Computed values

orthorhombic bismuth metasilicate [Cmc2_1], Si-site Al (Al_Si), at the allowed chemical potentials that minimize its formation energy; r2SCAN with HSE06 band edges (remark: further charges may be stable); formation energy with Fermi level at valence band top (charge +1): 1.50 eV; formation energy with Fermi level at valence band top (charge 0): 1.13 eV; formation energy with Fermi level at valence band top (charge -1): 1.76 eV
AuAlTe2 [Ibam], interstitial H atom (H_i), at the allowed chemical potentials that minimize its formation energy; r2SCAN+rVV10 with HSE06 band edges; formation energy with Fermi level at valence band top (charge +1): 0.59 eV; formation energy with Fermi level at valence band top (charge 0): 1.60 eV; formation energy with Fermi level at valence band top (charge -1): 3.04 eV
Ca2Al2O5 (dicalcium aluminate) [Fmmm], O-site Cl (Cl_O), 16n position, fractional coordinates 0.22, 0, 0.11, growth limit with the lowest E_form for this defect; r2SCAN with HSE06 band edges (remark: further charges may be stable); formation energy with Fermi level at valence band top (charge +1): -0.35 eV; formation energy with Fermi level at valence band top (charge -1): 9.23 eV
In4Sn3O12 [P1], interstitial H atom (H_i), at the allowed chemical potentials that minimize its formation energy; r2SCAN with HSE06 band edges; formation energy with Fermi level at valence band top (charge +1): -2.04 eV; formation energy with Fermi level at valence band top (charge 0): 0.69 eV
WMoTe2Se2 [P-6m2], Se-site vacancy (V_Se), at the allowed chemical potentials that minimize its formation energy; r2SCAN+rVV10 with HSE06 band edges (remark: further charges may be stable); formation energy with Fermi level at valence band top (charge 0): 2.85 eV; formation energy with Fermi level at valence band top (charge -1): 3.70 eV; formation energy with Fermi level at valence band top (charge -2): 5.35 eV
MgCdO2 [Cm], Mg self-interstitial (Mg_i), at the allowed chemical potentials that minimize its formation energy; r2SCAN with HSE06 band edges (remark: further charges may be stable); formation energy with Fermi level at valence band top (charge +2): -1.72 eV; formation energy with Fermi level at valence band top (charge +1): 0.45 eV; formation energy with Fermi level at valence band top (charge 0): 2.81 eV
BaAuSF [Cmme], S-site Cl (Cl_S), at the allowed chemical potentials that minimize its formation energy; r2SCAN with HSE06 band edges; formation energy with Fermi level at valence band top (charge +1): 1.33 eV; formation energy with Fermi level at valence band top (charge -1): 3.34 eV
chalcopyrite ZnGeP2 [I-42d], Ge vacancy, in the growth that favours it most; r2SCAN with HSE06 band edges (remark: further charges may be stable); formation energy with Fermi level at valence band top (charge -4): 8.79 eV